Simulation summary

optB88-vdW gives Zn2N (R-3m) a unit cell volume (hexagonal axes) of 113.3 Å³, a number of formula units Z of 3 and a volume per atom of 12.58 Å³.

DFT-r2SCAN gives MoCdTeO6 (P-42_1m) a volume of the conventional unit cell (Z = 2) of 254.9 Å³.

r2SCAN+U predicts that rock salt CoO has a cell volume V of 77.36 Å³ and a number of atoms in the cell of 8.

HSE06+D3 gives CuNCO (P2_1/m) a unit-cell volume of 116.2 Å³, a number of atoms in the cell of 8 and a volume per atom of 14.52 Å³.

PET-OMAD-S (machine-learned potential) gives HfMgO3 (R32) a unit-cell volume (hexagonal axes) of 362.9 Å³, a number of atoms in the cell of 30 and a volume per atom of 12.10 Å³.

MACE-MPA-0 (machine-learned potential) predicts that CdReMn2Ge2 (Cccm) has a cell volume V (Z = 4) of 416.8 Å³.

DFT-HSE06 gives CrNi4 (I4/m) a unit cell volume of 104.3 Å³, a number of formula units Z of 2 and a volume per atom of 10.43 Å³.

r2SCAN+U gives OsThCrO6 (P312) a unit cell volume (9 atoms) of 114.8 Å³.

r2SCAN+rVV10 gives K2PoBr6 (P2_1/c) a unit cell volume (18 atoms) of 610.0 Å³ and a volume per atom of 33.89 Å³.

r2SCAN+rVV10 gives V2O5 (C2/m) a volume of the conventional unit cell (Z = 4) of 348.9 Å³ and a volume per atom of 12.46 Å³.

MACE-MPA-0+D3(BJ) (machine-learned potential) predicts that InBiLaS4Cl (Cm) has a unit cell volume of 365.2 Å³ and a number of atoms in the cell of 16.

DFT-r2SCAN predicts that Sr2PdAu3Zn4 (P-4m2) has a cell volume V (10 atoms) of 208.2 Å³.

DFT-HSE06 predicts that AlGaSb2 (R3m) has a cell volume V (hexagonal axes) of 349.6 Å³ and a number of formula units Z of 3.

PET-OMat-S (machine-learned potential) gives PbRhSrBa (R3m) a unit-cell volume (hexagonal axes) of 493.1 Å³ and a number of formula units Z of 3.

DFT-r2SCAN gives ZnCdMgAs2 (P3m1) a cell volume V (Z = 1) of 105.3 Å³ and a volume per atom of 21.06 Å³.

PET-OMAD-S+D3(BJ) (machine-learned potential) predicts that ordered Mg0.4Cd0.6Se0.2S0.2Te0.6 (C222_1) has a volume of the unit cell of 1178 Å³ and a number of atoms in the cell of 40.

PBE+U gives Al4Ga4Ni4Gd (I4/mmm) a unit cell volume (Z = 2) of 378.6 Å³ and a volume per atom of 14.56 Å³.

optPBE-vdW gives WC-type ZrSe a unit cell volume of 41.00 Å³ and a number of atoms in the cell of 2.

DFT-r2SCAN predicts that MoS3 (Pbcn) (remark: doubtful) has a cell volume V of 798.0 Å³, a number of atoms in the cell of 32 and a volume per atom of 24.94 Å³.

LAK predicts that CaRu2BGe2 (P4/mmm) has a conventional cell volume of 97.71 Å³ and a number of atoms in the cell of 6.

r2SCAN+U gives SrNiF4 (Cmc21) a unit-cell volume of 321.6 Å³, a number of atoms in the cell of 24 and a volume per atom of 13.40 Å³.

DFT-r2SCAN gives Ca2NiCu2 (Immm) a unit cell volume of 191.2 Å³ and a number of atoms in the cell of 10.

DFT (LDA) gives ScIr3Al2 (P4/mmm) a unit-cell volume (6 atoms) of 84.53 Å³ and a volume per atom of 14.09 Å³.

DFT-r2SCAN gives In3HgGe3SbO14 (R-3m) a volume of the conventional unit cell (hexagonal axes) of 730.0 Å³, a number of atoms in the cell of 66 and a volume per atom of 11.06 Å³.